| crystal | symmetry | functional | vibrational entropy (50 K) [J/(mol K)] | vibrational entropy (100 K) [J/(mol K)] | vibrational entropy (200 K) [J/(mol K)] | vibrational entropy (298 K) [J/(mol K)] | vibrational entropy (600 K) [J/(mol K)] | vibrational entropy (1000 K) [J/(mol K)] | measured |
|---|---|---|---|---|---|---|---|---|---|
| Ba3GeO | Pnma | r2SCAN+rVV10 | 43.5 | 100.0 | 174.5 | 222.0 | 307.5 | 371.0 | - |
| La2GeS5 | P21/c | r2SCAN | 27.2 | 84.8 | 183.2 | 252.8 | 385.6 | 486.4 | - |
| NaCrF4 | P21/c | r2SCAN+U | 9.6 | 36.0 | 91.8 | 137.4 | 231.6 | 305.4 | - |
| Zr2RuPtSb2 | I-42d | r2SCAN | 16.8 | 64.8 | 146.4 | 201.6 | 303.0 | 378.6 | - |
| Zn2MnPd2O8 | C2/m | r2SCAN | 13 | 51 | 142 | 226 | 417 | 575 | - |
| IrTe6Cl3 | R-3c | r2SCAN+rVV10 | 69 | 173 | 321 | 416 | 587 | 714 | - |
| Sc3S4 | C2/m | r2SCAN | 7.7 | 40.6 | 117.6 | 176.4 | 291.2 | 378.7 | - |
| hexagonal GaP | - | r2SCAN | 4.0 | 14.2 | 35.0 | 51.2 | 83.4 | 108.4 | GaP (F-43m): standard entropy 52.3 J/(mol K) (298 K) |
| La5O2NS4 | C2/m | r2SCAN | 32 | 110 | 252 | 355 | 553 | 703 | - |
| KAl(CO3)2 | R-3 | r2SCAN | 8 | 34 | 95 | 147 | 271 | 382 | - |
| BiFeO4 | I41md | r2SCAN+U | 7.8 | 29.4 | 78.6 | 121.2 | 212.4 | 285.6 | - |
| InB5O8(OH)2 | C2 | r2SCAN | 5 | 27 | 88 | 157 | 351 | 542 | - |
| W4Ni2C | Fd-3m | r2SCAN | 15.4 | 61.6 | 142.1 | 200.2 | 312.9 | 399.7 | - |
| Cs2LiScI6 | P-3m1 | r2SCAN+rVV10 | 139 | 269 | 425 | 521 | 693 | 820 | - |
| TaNbV2O6 | R3 | r2SCAN+U | 9 | 40 | 117 | 186 | 338 | 460 | - |
| alumotantite (AlTaO4) | - | r2SCAN | 3.6 | 15.6 | 51.0 | 87.0 | 172.2 | 243.6 | - |